Simulation summary

Mo3Al8 (C2/m), dilute Y solute by r2SCAN meta-GGA (remark: it replaces Al; with a chemical potential of -0.44 eV for the replaced atom) -> heat of solution from its element 1.18 eV
monoclinic RhSeF (C2/m), at 600 K by r2SCAN+rVV10 -> median speed (heat carriers along the worst direction) 0.93 km/s, median lifetime (heat carriers along the worst direction) 15 ps
purple plague (gold dialuminide) (Fm3̄m), +2% uniaxial strain along [110], other dimensions held by DFT-LDA -> calculated band gap 0.0 eV [experimental value: unstrained AuAl2 (Fm-3m): band gap = 0 eV (a metal, no gap)]
triclinic C₁₈H₅₄B₂P₂Si₄ (P1̄) by r2SCAN+rVV10 -> electron density of states mass 0.75 m_e, effective density of conduction states at 300 K 1.6e+19 per cm³, distance to the next conduction band 0.35 eV, hole mass 33 m_e, hole density of states mass 13 m_e, effective density of valence states at 300 K 1.2e+21 per cm³
monoclinic TaNb₂S₆H₃ (Cm), on the lattice of TaNb2Se6H3 by SevenNet-0+D3(BJ) (machine-learned potential) -> lowest optical phonon at the zone centre (negative if imaginary) 66.35 cm⁻¹
monoclinic Cs₂RbNpCl₆ (P2₁/c), 237Np Mössbauer resonance by r2SCAN meta-GGA -> isomer shift against NpAl2 (Np) 30 mm/s
mullite-type YMn₂O₅, (0 1 0) surface plane, top layer 2 O, then Y, from the bulk band edges by r2SCAN+U -> surface ionization energy 4.9 eV
amorphous Al60Sr40 oxide by r2SCAN+rVV10 (remark: a learned potential made the glass; this method failed its lab check; its conductivities tend to be low) -> Allen-Feldman thermal conductivity at 300 K 0.804 W/(m K), thermal diffusivity at 300 K 0.387 mm²/s
LaTaO4 (P2/c) by r2SCAN meta-GGA -> highest polar longitudinal frequency 817 cm-1
dittmarite-type KMgPO₄·H₂O by r2SCAN+rVV10 -> net moment 0.0 μB per atom
tetragonal SrHfZrIr₂ (I4̄m2) by r2SCAN meta-GGA -> mean Bader charge (Sr) 1.35 e, mean Bader charge (Hf) 1.44 e, mean Bader charge (Zr) 1.47 e, mean Bader charge (Ir) -2.13 e
NiSb₂(101) with a TaC(100) overlayer by r2SCAN+rVV10 -> work of separation 1.13 J/m², shortest distance across 2.46 Å, contact potential -1.00 eV
hexagonal YPd₃Al₂ (P6/mmm) by BEEF-vdW (remark: without LO-TO splitting) -> top optical phonon 347 cm⁻¹
MoSeS/MoTe₂ van der Waals heterostructure by HSE06 with r2SCAN's spin-orbit shift -> calculated lower sheet's gap 1.37 eV, calculated upper sheet's gap 1.94 eV
trigonal lanthanum oxyselenide (P3̄m1), n-type carriers by HSE06+SOC -> highest power factor over relaxation time (300 K) 9.3 ×10¹⁰ W/(m K² s), highest power factor over relaxation time (600 K) 29 ×10¹⁰ W/(m K² s), highest power factor over relaxation time (900 K) 49 ×10¹⁰ W/(m K² s)
luberoite (Pt₅Se₄) by HSE06 hybrid DFT -> calculated band gap 0.0 eV
MgAuZn2 (Cmcm) by r2SCAN meta-GGA -> energy of formation -0.3 eV per atom
monoclinic MnPtCu₄ (C2/m) by r2SCAN meta-GGA -> states at the Fermi level per eV per atom of its element (Mn 3d) 0.31, states at the Fermi level per eV per atom of its element (Pt 5d) 0.26, states at the Fermi level per eV per atom of its element (Cu 3d) 0.10
monoclinic Sr₃Ce₂ZrN₆ (C2/m) by r2SCAN meta-GGA -> hole mass (at 14° from a) 1.1 m_e, hole mass (along b) 1.4 m_e, hole mass (at 14° from the normal to the ab plane) 2.4 m_e
interface between TiNi and β-Ga₂O₃(010) by r2SCAN with HSE06 band edges (remark: this method failed its lab check) -> electron barrier 0.16 eV, hole barrier 4.02 eV
La3ONS2 (C2/m), C on O's site, in the growth that favours it most by r2SCAN with HSE06 band edges (remark: further charges may be stable) -> formation energy with Fermi level at valence band top (charge -2) 7.29 eV
rhombohedral AgPd₄O₈ (R3̄m) by r2SCAN meta-GGA -> states at the Fermi level per eV per atom of its element (Ag 4d) 0.11, states at the Fermi level per eV per atom of its element (Pd 4d) 0.24, states at the Fermi level per eV per atom of its element (O 2p) 0.13
IrPdPt2 (P4/mmm) by r2SCAN meta-GGA -> states at the Fermi level per eV per atom of its element (Ir 5d) 1.98, states at the Fermi level per eV per atom of its element (Pd 4d) 1.08, states at the Fermi level per eV per atom of its element (Pt 5d) 1.25
ZnSb₂O₆(101) with a NdPt₂(111) overlayer by r2SCAN+rVV10 (remark: this method failed a lab check: work of separation) -> work of separation 4.08 J/m²
rhombohedral Ba₂LaTaO₆ (R3̄), +0.8% uniaxial strain along [1-100] by MACE-MPA-0 (machine-learned potential) (remark: doubtful: the cells may differ in a second way, such as a distortion that only some of them made, so their differences needn't come from the stated change) -> energy relative to the unstrained cell -0.403 meV/atom, uniaxial stress, positive in tension 0.641 GPa
orthorhombic CuPt₃O₆ (Cmmm) by r2SCAN+U -> colour CIELAB (L*) 64, colour CIELAB (a*) 8, colour CIELAB (b*) -2, colour CIELAB (C*) 8
tetragonal Ir₂PdIn₃ (P4/mmm) by vdW-DF-cx -> density of states within about 0.4 eV of the Fermi level 0.299 states/eV per atom
rhombohedral KZn₄Sb₃O₁₂ (R3) by r2SCAN meta-GGA -> mean Bader basin volume (K) 18.1 Å³, mean Bader basin volume (Zn) 10.2 Å³, mean Bader basin volume (Sb) 9.1 Å³, mean Bader basin volume (O) 13.7 Å³
orthorhombic Cs₂Sn₂O₃ (Pnma) by r2SCAN+rVV10 -> mean phonon frequency (Cs) 63 cm-1, mean phonon frequency (Sn) 144 cm-1, mean phonon frequency (O) 366 cm-1
triclinic Co₄NiRh (P1̄) by r2SCAN meta-GGA -> net moment 1.5 μB per atom
orthorhombic In₂Al₂N₃Sb (Pmm2) by HSE06 hybrid DFT -> lowest optical phonon at the zone centre (negative if imaginary) 43.91 cm⁻¹
Tl2BiNpS4 (P2/m) by r2SCAN+rVV10 -> nearest neighbours (Np–S) 2.81 Å, nearest neighbours (Bi–S) 2.83 Å, nearest neighbours (Tl–S) 3.19 Å